DFT results

Within r2SCAN+rVV10, LiInThCl6 in P-31c is found to have a ΔE_f of -2.08 eV per atom. Within r2SCAN+rVV10, C16H12ClNO3 in P-1 is found to have a ΔE_f of -0.19 eV per atom. Na3LiH4Se4 in P2 was studied in HSE06, where its ΔE_f equals -0.68 eV per atom. FeCo3Ge in Cmcm was studied in r2SCAN+rVV10, where its ΔE_f equals -0.16 eV per atom.